Compound  Space group  Functional  Result
ScFe5 intermetallic  P6/mmm  MACE-MPA-0 (machine-learned potential)  cell volume (Z = 1) 81.55 Å³
AgSn  P21/m  HSE  unit cell volume (4 atoms) 88.30 Å³; volume per atom 22.08 Å³
RbK3S2 (rubidium potassium sulfide)  P-4m2  PET-OMAD-S (machine-learned potential)  unit-cell volume 204.9 Å³; number of formula units Z 1
LaMn12Fe intermetallic  Fm-3c  GGA-PBE  unit cell volume 1402 Å³; number of formula units Z 8; volume per atom 12.52 Å³